Calculated properties

1. GdFe4B (P6/mmm): DFT-r2SCAN bulk modulus 146 GPa